Ga₃Co₇ (No. 12) | optPBE-vdW | net magnetic moment: 7.25 μB per formula unit
PtCoIr₂ (No. 160) | HSE (remark: another spin order may be lower) | net magnetic moment: 2.53 μB per formula unit
W₅Ta₂ (No. 166) | r²SCAN | net magnetic moment: 0.00 μB per formula unit
NaLiTiS3 (Cm) | r²SCAN+rVV10 | net magnetic moment: 0.00 μB per formula unit
ZrRb₂S₃ (No. 63) | GGA-PBE | net magnetic moment: 0.00 μB per formula unit
BaNaSb (No. 62) | r²SCAN+rVV10 | net magnetic moment: 0.00 μB per formula unit
W₇Ta₁₇Ti₈ (No. 225) | r²SCAN | net magnetic moment: 6.43 μB per formula unit
Pt₂PdIrLi₄ (No. 187) | r²SCAN+rVV10 | net magnetic moment: 0.00 μB per formula unit
CuK₃O (No. 221) | r²SCAN | net magnetic moment: 0.00 μB per formula unit
Hf₃CTe (No. 63) | r²SCAN | net magnetic moment: 0.00 μB per formula unit
Fe₃Y (No. 166) | r²SCAN | net magnetic moment: 6.53 μB per formula unit
AlY₃O₆ (No. 36) | r²SCAN | net magnetic moment: 0.00 μB per formula unit
ZrCdO₃ (No. 62) | r²SCAN+rVV10 | net magnetic moment: 0.00 μB per formula unit
LaThAu2 (Amm2) | r²SCAN | net magnetic moment: 0.00 μB per formula unit
K3CeP2S8 (P21/c) | LDA | net magnetic moment: 1.00 μB per formula unit
Fe₄ULiSb₄ (No. 65) | TASK (remark: another spin order may be lower) | net magnetic moment: 13.20 μB per formula unit
CoO (P63/mmc) | r²SCAN+U | net magnetic moment: 0.00 μB per formula unit
Al₂Ga₃As₅ (No. 5) | HSEsol | net magnetic moment: 0.00 μB per formula unit
Gd3TaO7 (C2221) | r²SCAN | net magnetic moment: 0.00 μB per formula unit
SO (No. 144) | r²SCAN+rVV10 | net magnetic moment: 0.00 μB per formula unit
NiScLiF₆ (No. 150) | PBE+U (remark: another spin order may be lower) | net magnetic moment: 2.00 μB per formula unit
YNa₂SbS₄ (No. 10) | r²SCAN | net magnetic moment: 0.00 μB per formula unit
AgP2VSe6 (C2) | RPBE | net magnetic moment: 2.0 μB per formula unit
Sn₄EuCa (No. 10) | HISS (remark: doubtful: it relaxed to a cell whose proportions differ from the given one's by over 8%; another spin order may be lower) | net magnetic moment: 7.00 μB per formula unit